Computed values

Ba5Ta4O14 [C2/m] by DFT (r2SCAN) => incompressibility 129 GPa
defect chalcopyrite Ga$_2$ZnSe$_4$, $\mathrm{Se_{Zn}}$ defect by r²SCAN with HSE06 band edges => (-/2-) CTL above the VBM 1.87 eV, (-/2-) CTL below the CBM 0.65 eV
B3NP2 [Imm2], +3% uniaxial strain along [010], other dimensions held by PBEsol0 => calculated energy gap 2.04 eV
GaZn$_{11}$Ca [C2/m, no. 12] by DFT (r2SCAN) => spectral reflectance R(λ) at 450 nm 76 %, spectral reflectance R(λ) at 550 nm 76 %, spectral reflectance R(λ) at 633 nm 75 %, spectral reflectance R(λ) at 650 nm 75 %
Ga$_5$CuO$_8$ [F$\bar{4}$3m, no. 216], neutral $\mathrm{H_{i}}$ defect, 28-atom cell, chemical potentials of the pure elements by WC (remark: doubtful: it includes the strain energy of another functional's geometry) => energy of formation 0.95 eV
β-GaNaO$_2$, $\mathrm{H_{i}}$ defect, under the most favorable growth conditions for the defect by r²SCAN with HSE06 band edges => ΔH$_f$ (E$_F$ = E$_{VBM}$ + E$_g$/2) 0.56 eV
Sn$_2$Cs$_3$Br$_3$Cl$_4$ [Immm, no. 71] by r²SCAN+rVV10 shifted to the HSE06 gap => static refractive index n(0) 2.13, electronic dielectric constant 4.55, optical constant n at 589 nm 2.33, static electronic birefringence 0.351, birefringence Δn at 589 nm 0.462, E$_{onset}$ (direct absorption, α = 1/μm) 1.39 eV
Ga$_3$Pd$_{12}$Mn [P4/mmm, no. 123] by DFT (r2SCAN) => magnetic moment per atom 0.00 Bohr magnetons per atom
MoZrScO$_6$ [P4$_2$nm, no. 102] by r²SCAN+U => vibrational free energy at 50 K 67 meV atom⁻¹, vibrational free energy at 100 K 66 meV atom⁻¹, vibrational free energy at 200 K 58 meV atom⁻¹, vibrational free energy at 298 K 43 meV atom⁻¹, vibrational free energy at 600 K -40 meV atom⁻¹, vibrational free energy at 1000 K -205 meV atom⁻¹
Zn$_{23}$Tm$_6$ [Fm$\bar{3}$m, no. 225] by DFT (r2SCAN) => heat of formation -0.35 eV per atom
Ga$_2$Rh$_4$CoFe [P4/mmm, no. 123] by DFT (r2SCAN) => Fe 3d PDOS at E$_F$ (states/eV/Fe atom) 0.073, Co 3d PDOS at E$_F$ (states/eV/Co atom) 0.63, Rh 4d PDOS at E$_F$ (states/eV/Rh atom) 0.11, Ga 4s PDOS at E$_F$ (states/eV/Ga atom) 0.014, Ga 4p PDOS at E$_F$ (states/eV/Ga atom) 0.065
amorphous C63Si32H5 at 2.462 g/cm³ by r²SCAN+rVV10 (remark: a learned potential made the glass; this method failed its lab check; its conductivities tend to be low) => thermal conductivity (Allen-Feldman, 300 K) 1.06 W m-1 K-1, α(300 K) 0.552 mm²/s
TaCoFrO$_2$F$_4$ [C2, no. 5] by r²SCAN+U => distance to the convex hull 0.0 meV atom⁻¹, calculated density 6.35 g/cm^3, E$_{form}$ (SOC) -2.960 eV per atom
KBaBiWO6 [F-43m], (110) surface by DFT (r2SCAN) => surface energy γ 0.63 J m⁻²
KZn₄(BO₃)₃ [P2/c, No. 13] by BLYP => unit-cell edge length a 7.102 angstrom, lattice constant b 5.087 angstrom, c 12.969 angstrom, angle β between lattice vectors a and c 94.70 °
CsScSe$_2$O$_8$ [P$\bar{3}$m1, no. 164] by DFT-LDA (remark: doubtful: it includes the strain energy of another functional's geometry) => heat of formation -1.76 eV per atom
WTa$_4$Se$_{10}$ [Cm, no. 8] by r²SCAN+rVV10 => main component V$_{zz}$ of the EFG tensor at W 15.2 ×10²¹ V/m², η$_Q$(W) 0.86
SnCdAsP [Cc, no. 9] by r²SCAN + spin-orbit coupling => SO split-off energy 0.19 eV, magnitude of the valence-band spin splitting 5 meV, linear-in-k valence-band spin-splitting parameter 0.72 eV Å, conduction-band spin splitting Δ$_c$ 4 meV, linear spin-splitting coefficient of the conduction band 0.57 eV Å
YBi3Cr4O12 [Pm] by r²SCAN+U shifted to the HSE06 gap => static refractive index n(0) 2.41, electronic dielectric constant 5.78, optical constant n at 589 nm 2.49, static electronic birefringence 0.022, birefringence Δn at 589 nm 0.022, ν$_d$ 22
Li$_4$Na$_2$PSb [Pmm2, no. 25] by PBEsol+D4 (remark: doubtful: it relaxed to a cell whose proportions differ from the given one's by over 8%) => softest optical mode frequency at q = 0 (negative if unstable) 78.76 cm^-1, average electronic part of the relative permittivity 7.994, direction-averaged n(0) 2.827
Y6Si2AsS3 [C2/m] by DFT (r2SCAN) => Y–Si nearest-neighbor distance 2.80 angstrom, Y–As nearest-neighbor distance 2.85 angstrom, Y–S nearest-neighbor distance 2.86 angstrom
CuN$_2$H$_6$Br [C2/c, no. 15] by r²SCAN+rVV10 => incompressibility 16 GPa
LiBO2 [I-42d] by DFT (r2SCAN) => r2SCAN phonon thermal conductivity in the a direction at room temperature from Boltzmann transport theory 34.58 W m-1 K-1, κ$_{lat}$,b (300 K, BTE, r2SCAN) 34.58 W m-1 K-1, κ$_L$ along c at room temperature (r2SCAN-BTE) 37.73 W m-1 K-1, cutoff MFP giving half of the total lattice thermal conductivity at room temperature by the BTE with the r2SCAN meta-GGA 71.4 nm, isotope-pure κ$_{ph}$ at room temperature, averaged over directions (BTE, r2SCAN) 36.85 W m-1 K-1, proportion of heat-carrying phonon scattering due to four-phonon interactions in an r2SCAN BTE calculation at room temperature 3.9 %
Ga$_2$Rh$_7$Ca$_3$ [R$\bar{3}$m, no. 166] by DFT (r2SCAN) => CIELAB lightness L* 84, CIE 1976 a* coordinate 0.00, b* 3, CIE 1976 a,b chroma 3
TiKPSe$_5$ [C2/m, no. 12], electrons by r²SCAN + spin-orbit coupling (remark: The undoped crystal's own electrons and holes change the coefficient by 10 μV/K or more up to 10¹⁹ per cm³ at 900 K, and the second set's often at heavier doping and lower temperature too. Those values hang on the gap, and on giving electrons and holes the same relaxation time. r2SCAN usually makes a gap too narrow. HSE06 gives these bands a gap of 1.63 eV) => Seebeck coefficient (1e+18 cm⁻³ doping, 300 K) -627 μV/K, Seebeck coefficient (1e+19 cm⁻³ doping, 300 K) -429 μV/K, Seebeck coefficient (1e+20 cm⁻³ doping, 300 K) -232 μV/K, Seebeck coefficient (1e+21 cm⁻³ doping, 300 K) -46 μV/K
ZnIn2CrO6 [P1] by r²SCAN+U => high-frequency edge of the phonon DOS 688 cm^-1, frequency of the highest longitudinal optical (LO) mode at the Γ point 683 cm^-1, mean vibrational frequency 345 cm^-1, θ$_D$ (from mean phonon frequency) 662 K, largest phonon band gap 0 cm^-1, energy of zero-point lattice vibrations 64.2 meV atom⁻¹
C$_2$H$_{10}$AlB$_5$N$_2$O$_{10}$ [Pc, no. 7], (010) face, terminated by H (out of OH), with O (out of OH) and H beneath by r²SCAN+rVV10 => surface energy γ 0.96 J m⁻²
CaZnPb [P63mc] by DFT (r2SCAN) => shear modulus μ 34.9 GPa, Young's modulus 83.7 GPa, Poisson's ratio 0.20, calculated density 6.98 g/cm^3, bulk modulus B 45.5 GPa, universal anisotropy index A^U 0.21
Nb$_4$Ta$_2$TiZrGe$_4$ [Pmm2, no. 25] by DFT (PBEsol) => V/N 17.0 Å³ per atom
Lu3NiRh2 [P4/mmm] by DFT (r2SCAN) => CIELAB lightness L* 74, CIE 1976 a* coordinate 5, b* 21, CIE 1976 a,b chroma 21
W$_2$Sc$_2$Sr$_2$BaKO$_{12}$ [P$\bar{4}$m2, no. 115] by G0W0 from r²SCAN => band narrowing at E$_F$ from r2SCAN to G0W0 14 %, occupied band width W$_{occ}$ (G0W0 starting from r²SCAN) 0.24 eV, G_0W_0(r²SCAN) QP spectral weight Z at the Fermi energy 0.56
GaV$_{11}$ [Immm, no. 71] by DFT (r2SCAN) => V 3d PDOS at E$_F$ (states/eV/V atom) 1.15, Ga 4s PDOS at E$_F$ (states/eV/Ga atom) 0.039, Ga 4p PDOS at E$_F$ (states/eV/Ga atom) 0.25